First-principles data

At the r²SCAN level, HgZnTe2 [P3m1] shows a cell volume V of 127.3 Å³ and a number of formula units Z of 1.
According to r2SCAN+D3(BJ), Mo3Pt5 [P4/mmm] has a cell volume V (Z = 1) of 119.9 Å³.
At the r²SCAN level, CrFe14Ge [Cmmm] shows a cell volume V (32 atoms) of 381.8 Å³.
At the PBE level, Ba3TiO5 [I4/mcm] shows a cell volume V of 660.4 Å³, a number of atoms in the cell of 36 and a volume per atom of 18.34 Å³.
At the r²SCAN level, HfZr2N [C2] shows a cell volume V (16 atoms) of 288.0 Å³ and a volume per atom of 18.00 Å³.
According to optB88-vdW, Be2C [Fm-3m] has a cell volume V of 80.76 Å³ and a number of formula units Z of 4.
At the PET-OMat-S (machine-learned potential) level, In3BN4 [Imm2] shows a cell volume V (Z = 2) of 220.8 Å³.
According to r²SCAN, MnPd12Au3 [P4/mmm] has a cell volume V of 246.1 Å³ and a number of formula units Z of 1.